r2SCAN+SOC run on CoNi₁₅ in #123 finished: orbital moment per Co atom (M ∥ c) = 0.085 μB, Co orbital magnetic moment (spin quantization axis along a) = 0.077 μB
r²SCAN run on NaLiTe in #62, substitutional P impurity at the Te site (PTe), 1 in 8 finished: net spin magnetisation per cell = 0.998 μB, largest atomic spin magnetic moment = 0.290 μB
rVV10 run on VHfCN in #160 finished: calculated band gap = 0.0 eV
r2SCAN with the gap of HSE06, with independent particles run on Ba₂Cu₂S₃ in #12 finished: n_max at 1550 nm = 2.48
r²SCAN run on Cu₈Si in #139 finished: ħΩ_p = 7.5 eV, Fermi velocity v_F (rms) = 0.94 ×10⁶ m/s, Allen–Dynes logarithmically averaged phonon energy = 18 meV, coupling-weighted RMS phonon energy = 22 meV, Eliashberg function moment 2∫ω α²F(ω) dω = 110 meV², median phonon energy weighted by α²F(ω)/ω = 18 meV
r²SCAN run on BiAlTeO₆ in #149 finished: phonon free energy at 50 K = 73 meV per atom, phonon free energy at 100 K = 72 meV per atom, phonon free energy at 200 K = 63 meV per atom, phonon free energy at 298 K = 48 meV per atom, phonon free energy at 600 K = -33 meV per atom, phonon free energy at 1000 K = -195 meV per atom
r²SCAN run on CaMg₅Sn₆ in #12 finished: PDOS(E_F) of calcium 3d orbitals per eV per atom of Ca = 0.24, PDOS(E_F) of tin 5s orbitals per eV per atom of Sn = 0.052, PDOS(E_F) of tin 5p orbitals per eV per atom of Sn = 0.33
r²SCAN run on Sr₄In₅Ge₂ in #10 finished: second-order elastic constant C46 = 0.3 GPa
LDA run on PbHgSeTe in #156 (remark: doubtful: it includes the strain energy of another functional's geometry) finished: ΔE_f = -0.1 eV atom⁻¹
r²SCAN run on ZnThO₃ in #62, (100)-oriented surface finished: surface energy = 1.1 J m-2
rev-vdW-DF2 run on Ta₅Re₂Se₂ in #139 finished: total magnetic moment per atom = 0.0 Bohr magnetons per atom
HSE06+SOC run on In0.9375Ga0.0625As/Al0.75Ga0.25Sb on In0.875Al0.125As(001) finished: ΔE_c (second layer relative to the first layer) = 1.28 eV, ΔE_v (first layer relative to the second layer) = -0.374 eV, calculated band gap E_g of the first layer = 0.322 eV, calculated band gap E_g of the second layer = 1.23 eV